{"compound": "Be4IrV", "space_group": "P63mc, hexagonal", "system": "(11-20) surface plane", "method": "r2SCAN", "surface energy per unit area [J/m²]": 2.69}
{"compound": "AgPb4O4Cl", "space_group": "P4/n", "system": "(110) surface, ending in Pb over O", "method": "r2SCAN+rVV10", "surface energy per unit area [J/m²]": 0.58}
{"compound": "orthorhombic NiSe2", "system": "(001) surface plane, d_slab = 5.4 Å", "method": "PBEsol", "surface energy per unit area [J/m²]": 0.55}
{"compound": "α-Pa", "system": "(321) surface plane", "method": "r2SCAN", "surface energy per unit area [J/m²]": 1.78}
{"compound": "Fe4ZnGa", "space_group": "C2/m", "system": "(100) surface, 3.5 Å film", "method": "MACE-MPA-0 (machine-learned potential)", "surface energy per unit area [J/m²]": 2.25}
{"compound": "Pt2Co", "space_group": "Cmcm, orthorhombic", "system": "(001) surface plane, d_slab = 5.7 Å", "method": "MEAM (force field)", "surface energy per unit area [J/m²]": 2.34}
{"compound": "Mo2Zr2C3", "space_group": "C2/m, monoclinic", "system": "(201) surface plane", "method": "r2SCAN", "surface energy per unit area [J/m²]": 2.30}
{"compound": "Cu4MgY", "space_group": "F-43m, cubic", "system": "(110) surface plane, top layer a half-occupied layer of Cu, then YMgCu2", "method": "r2SCAN", "surface energy per unit area [J/m²]": 1.54}